Calculated properties

formula & space group & functional & result \\
\hline
SrTe2 & I4/mcm, #140 & r2SCAN+rVV10 shifted to the HSE06 gap & n_⊥c (λ = 589 nm) 4.06; index of refraction for c-polarized light (589 nm) 2.62 \\
SrBiAuTe3 & P21/m & r2SCAN shifted to the HSE06 gap + spin-orbit coupling & RI at 589 nm (23° from the c axis) 3.74; refractive index along the b axis at 589 nm 4.01; refractive index at 589 nm for light polarized at 12° to a 4.43 \\
C10H10Cl2N2OS & P-1 & r2SCAN+rVV10 shifted to the HSE06 gap & principal refractive index at 589 nm (42° from b) 1.60; RI at 589 nm (46° from the c axis) 1.96; refractive index at 589 nm for light polarized at 40° to a 2.10 \\
Ba5Tm8Zn4O21 & I4/m & r2SCAN shifted to the HSE06 gap & n_⊥c (λ = 589 nm) 2.01; index of refraction for c-polarized light (589 nm) 2.00 \\
Zr2RuPtSb2 & I-42d, #122 & r2SCAN shifted to the HSE06 gap & n_⊥c (λ = 589 nm) 4.97; index of refraction for c-polarized light (589 nm) 4.95 \\
CaSc2ZrO6 & R3, #146 & r2SCAN shifted to the HSE06 gap & n_⊥c (λ = 589 nm) 2.02; index of refraction for c-polarized light (589 nm) 1.96 \\
KFeRhSe3 & P-1, #2 & r2SCAN shifted to the HSE06 gap & RI at 589 nm (47° from the c axis) 3.06; principal refractive index at 589 nm (20° from b) 2.82; refractive index at 589 nm for light polarized at 21° to a 3.55 \\
RbMnICl6 & Cm & r2SCAN+U+rVV10 shifted to the HSE06 gap & refractive index at 589 nm for light polarized at 13° to a 2.79; refractive index along the b axis at 589 nm 2.56; RI at 589 nm (25° from the c axis) 2.87 \\
C21H40N8O11 & P1, #1 & r2SCAN+rVV10 shifted to the HSE06 gap & principal refractive index at 589 nm (36° from b) 1.59; refractive index at 589 nm for light polarized at 32° to a 1.61; RI at 589 nm (45° from the c axis) 1.65 \\
CsNaCuAs & P21/m, #11 & r2SCAN+rVV10 shifted to the HSE06 gap & RI at 589 nm (30° from the c axis) 2.68; refractive index along the b axis at 589 nm 3.31; refractive index at 589 nm for light polarized at 40° to a 3.16 \\
perovskite NdRhO3 & Pnma, #62 & r2SCAN shifted to the HSE06 gap & index of refraction along a at a wavelength of 589 nm 3.04; refractive index along the b axis at 589 nm 2.87; index of refraction for c-polarized light (589 nm) 2.94 \\
Ba2Cu2S3 & C2/m, #12 & r2SCAN+rVV10 shifted to the HSE06 gap & RI at 589 nm (27° from the c axis) 2.44; refractive index at 589 nm for light polarized at 17° to a 2.83; refractive index along the b axis at 589 nm 2.90 \\